Simulation summary

Task: estimate the r2SCANh result for AgGa24B7N32 (space group P1).
Answer: unit cell volume 664.3 Å³ and number of formula units Z 1